Crystal; Symmetry; Case; Functional; Nearest-neighbor distance averaged over all atoms [Å]; Film thickness measured between the outermost atomic centers [Å]; Smallest interatomic separation [Å]
bismuth tantalate(010); Cm, #8; 5.9 Å thick film; HSE06; 1.921; 4.910; 1.852